Computed values

We ran LAK on PbSn3 in Pm-3m and found that its ΔH_mix from the Fm-3m end members Pb and Sn is -4.821 meV atom⁻¹.